DFT results

[r2SCAN+rVV10] amorphous Hf64Al18Zr18 oxide (remark: a learned potential made the glass): Cahill-Pohl minimum thermal conductivity at 300 K = 1.0 W/(m K), Cahill-Pohl minimum thermal conductivity at high temperature = 1.2 W/(m K), longitudinal speed of sound = 5.26 km/s, transverse speed of sound = 2.78 km/s
[r2SCAN+rVV10] melt-quenched amorphous In7Te24Se69 (at.%) (remark: a learned potential made the glass; its conductivities tend to be high): Cahill-Pohl minimum thermal conductivity at 300 K = 0.24 W/(m K), Cahill-Pohl minimum thermal conductivity at high temperature = 0.25 W/(m K), longitudinal speed of sound = 2.13 km/s, transverse speed of sound = 1.15 km/s
[r2SCAN+rVV10] melt-quenched amorphous TiO2–Nb2O5–La2O3 (76.5 mol% TiO2, 14.8 mol% Nb2O5, 8.6 mol% La2O3) (remark: a learned potential made the glass): Cahill-Pohl minimum thermal conductivity at 300 K = 1.1 W/(m K), Cahill-Pohl minimum thermal conductivity at high temperature = 1.2 W/(m K), longitudinal speed of sound = 5.72 km/s, transverse speed of sound = 3.00 km/s
[r2SCAN+rVV10] melt-quenched amorphous B61C31N8 (at.%, 1.539 g/cc) (remark: a learned potential made the glass): Cahill-Pohl minimum thermal conductivity at 300 K = 1.5 W/(m K), Cahill-Pohl minimum thermal conductivity at high temperature = 2.2 W/(m K), longitudinal speed of sound = 9.87 km/s, transverse speed of sound = 5.67 km/s
[r2SCAN+rVV10] melt-quenched amorphous B2O3–SiO2–Al2O3 (60.3 mol% B2O3, 27.6 mol% SiO2, 12.1 mol% Al2O3) (remark: a learned potential made the glass; the cells have voids): Cahill-Pohl minimum thermal conductivity at 300 K = 0.90 W/(m K), Cahill-Pohl minimum thermal conductivity at high temperature = 0.99 W/(m K), longitudinal speed of sound = 4.51 km/s, transverse speed of sound = 2.66 km/s
[r2SCAN+rVV10] melt-quenched amorphous Ge34Te30S36 (at.%) (remark: a learned potential made the glass; its conductivities tend to be high): Cahill-Pohl minimum thermal conductivity at 300 K = 0.30 W/(m K), Cahill-Pohl minimum thermal conductivity at high temperature = 0.31 W/(m K), longitudinal speed of sound = 2.51 km/s, transverse speed of sound = 1.41 km/s
[r2SCAN+rVV10] melt-quenched amorphous Ta2O5–HfO2–ZrO2 (55 mol% Ta2O5, 26.4 mol% HfO2, 18.6 mol% ZrO2) (remark: a learned potential made the glass): Cahill-Pohl minimum thermal conductivity at 300 K = 0.80 W/(m K), Cahill-Pohl minimum thermal conductivity at high temperature = 0.86 W/(m K), longitudinal speed of sound = 4.21 km/s, transverse speed of sound = 2.26 km/s
[r2SCAN+rVV10] melt-quenched amorphous SiO2–CaO (87 mol% SiO2, 13 mol% CaO) (remark: a learned potential made the glass): Cahill-Pohl minimum thermal conductivity at 300 K = 1.0 W/(m K), Cahill-Pohl minimum thermal conductivity at high temperature = 1.1 W/(m K), longitudinal speed of sound = 5.77 km/s, transverse speed of sound = 3.37 km/s
[r2SCAN+rVV10] melt-quenched amorphous Nb2O5–Ta2O5–TiO2–TeO2 (24.8 mol% Nb2O5, 17 mol% Ta2O5, 22.7 mol% TiO2, 35.5 mol% TeO2) (remark: a learned potential made the glass): Cahill-Pohl minimum thermal conductivity at 300 K = 0.78 W/(m K), Cahill-Pohl minimum thermal conductivity at high temperature = 0.84 W/(m K), longitudinal speed of sound = 4.11 km/s, transverse speed of sound = 2.36 km/s
[r2SCAN+rVV10] melt-quenched amorphous Nb2O5–HfO2 (61.3 mol% Nb2O5, 38.7 mol% HfO2) (remark: a learned potential made the glass): Cahill-Pohl minimum thermal conductivity at 300 K = 0.83 W/(m K), Cahill-Pohl minimum thermal conductivity at high temperature = 0.90 W/(m K), longitudinal speed of sound = 4.59 km/s, transverse speed of sound = 2.47 km/s
[r2SCAN+rVV10] melt-quenched amorphous C25N36Si39 (3.017 g/cc) (remark: a learned potential made the glass): Cahill-Pohl minimum thermal conductivity at 300 K = 1.6 W/(m K), Cahill-Pohl minimum thermal conductivity at high temperature = 2.7 W/(m K), longitudinal speed of sound = 10.7 km/s, transverse speed of sound = 6.19 km/s
[r2SCAN+rVV10] melt-quenched amorphous ZnO–Al2O3–WO3–MgO (70.8 mol% ZnO, 12.4 mol% Al2O3, 11.2 mol% WO3, 5.6 mol% MgO) (remark: a learned potential made the glass): Cahill-Pohl minimum thermal conductivity at 300 K = 0.97 W/(m K), Cahill-Pohl minimum thermal conductivity at high temperature = 1.1 W/(m K), longitudinal speed of sound = 5.13 km/s, transverse speed of sound = 2.59 km/s